{"compound": "bcc Cr", "system": "dilute Zr impurity", "method": "DFT-r2SCAN", "remark": "it replaces Cr", "solution energy relative to the elemental solute [eV]": 1.84, "solution energy referenced to the solute chemical potential at saturation [eV]": 1.84, "ΔV on adding the solute [Å³ per solute atom]": 12.3, "solute magnetic moment [Bohr magnetons]": 0.3}